Calculated properties

HSE06 run on KNdCuWO6 [P21/m, #11] (remark: 4f moments left out) finished: net magnetic moment per formula unit = 0.00 μB